Calculated properties

orthorhombic CuMoRh in Imm2 by DFT (PBEsol) => formation energy -0.06 eV per atom
rhombohedral Ni4Pd2Pt in R3m by MACE-MPA-0 (machine-learned potential) => formation energy 0.04 eV per atom
monoclinic Ga2Te3 in C2/m by r2SCAN+rVV10 => formation energy -0.28 eV per atom; vs experiment: Ga2Te3 (α, F-43m): formation enthalpy = -239 kJ/mol
trigonal AlBaIrO6 in P-31c by vdW-DF (remark: doubtful: it includes the strain energy of another functional's geometry) => formation energy -1.97 eV per atom
Y2Cu in C2/m by r2SCAN meta-GGA => formation energy -0.14 eV per atom
Rb2KNpO4 in C2/m by r2SCAN meta-GGA => formation energy -2.45 eV per atom
monoclinic Cu7Zn3 in C2/m by r2SCAN meta-GGA => formation energy -0.08 eV per atom
Cs3Y2US6 in C2/m by r2SCAN+rVV10 => formation energy -2.03 eV per atom
monoclinic BaS2Sn in P21/m by r2SCAN+rVV10 => formation energy -1.43 eV per atom
trigonal Sb2TeU3 in P-3m1 by r2SCAN+rVV10 => formation energy -0.76 eV per atom
Sc8P3OS3 in R-3m by r2SCAN meta-GGA => formation energy -1.90 eV per atom
tetragonal C2LaMnRu in I-4m2 by r2SCAN meta-GGA => formation energy -0.12 eV per atom